formula; symmetry; system; functional; remark; result
wurtz-stannite CdAg₂SiS₄(0 1 0); -; Ag₂S₂ termination above SiS; r²SCAN; -; directionally averaged tensile surface stress 0.0 N/m
lithium zinc silicate (Li₂ZnSiO₄); Pmn2₁; -; r²SCAN; -; ω_LO,max 993 cm^-1
C₄H₇LiO₂; P2₁/c; -; r2SCAN+rVV10; -; "energy above hull (E_hull) 56 meV per atom; cohesive energy E_c 4.53 eV per atom; ρ 1.28 g/cm^3"
magnesium sulphide (MgS); P6₃mc; -; r²SCAN; -; "C11 90.6 GPa; C12 50.1 GPa; C13 39.8 GPa; C33 98.2 GPa; C44 18.7 GPa"
Co4Al3Si; Im-3m; -; HSE06; doubtful; "polycrystalline transverse sound velocity 4.236 km/s; elastic Debye temperature θ_D 626.5 K"
TmO₂H₂Cl; Pnma; -; r2SCAN+rVV10; 4f levels left out; "energy above hull (E_hull) 0.0 meV per atom; ρ 5.89 g/cm^3"
aluminium vanadate (AlVO₄); Cmcm; -; r²SCAN; -; "ρ 3.65 g/cm^3; energy relative to competing phases 21 meV per atom; cohesive energy E_c 6.11 eV per atom"
NiCr₄V₅; P4/mmm; -; r²SCAN; -; "unscreened Drude plasma frequency ħω_p 4.28 eV; lowest of the three principal unscreened plasma energies 3.47 eV; lowest plasmon energy ħω_pl 12.36 eV; total solar absorptance of an opaque surface 42 %; visible light transmission (VLT) through a 10 nm film 15 %; hyperbolic bandwidth 0.00 eV"
Tl₂CdGePo₄; I4̄2m; -; HSE06; -; "theoretical minimum direct band gap 0.31 eV; bandgap calculated with spin–orbit coupling (SOC) 0.00 eV"
barium thiosilicate (Ba₂SiS₄); P2₁/m; at T = 600 K; r2SCAN+rVV10; -; "100 × F_cubic/F_harmonic at classical thermal displacements 25; percent of heat-carrying phonon scattering due to four-phonon processes 16; coherence contribution to lattice thermal conductivity in percent 22"
RuSc₃; Immm; -; r²SCAN; -; "Bader partial charge averaged over Sc sites 0.97 e; Bader partial charge averaged over Ru sites -2.90 e"
La12In3Ga; P4/mmm; -; r²SCAN; -; "Drude plasma frequency 3.24 eV; square root of the mean-square Fermi velocity 3.15 ×10⁵ m/s; λ × ρ_0 16.5 ×10⁻¹⁶ Ω m²; plasma frequency along the direction where it is lowest 3.12 eV; maximum plasma energy ħω_p 3.30 eV; ρλ product along the best axis 15.6 ×10⁻¹⁶ Ω m²"
Ba2Ag5Hg; Cmcm; -; Meep, on r2SCAN+rVV10; -; "ER of the wire-grid polarizer (WGP) at 365 nm 9.6 dB; wire-grid transmission for the passed polarisation at 365 nm 52 %"
C11H14N2O4; P21; -; r2SCAN+rVV10; -; "energy above hull (E_hull) 181 meV per atom; cohesive energy E_c 4.80 eV per atom; ρ 1.50 g/cm^3"
Sr3CaU2N6; C2/m; -; r2SCAN shifted to the HSE06 gap; -; "static refractive index n(0) 2.45; optical dielectric constant 6.02; n(589 nm) 2.65; optical birefringence (λ → ∞) 0.172; birefringence value (Δn) at λ = 589 nm 0.132; direct optical absorption onset E_onset at 1 μm⁻¹ 2.02 eV"
Pd3Pt2Ni3; R3m; on the lattice of Fe3Pt2Ni3; r²SCAN; -; "DOS within ~0.2 eV of E_F 0.662 states/eV per atom; spin polarization P close to the Fermi level -37.89 %; maximum site-projected spin moment 1.002 Bohr magnetons"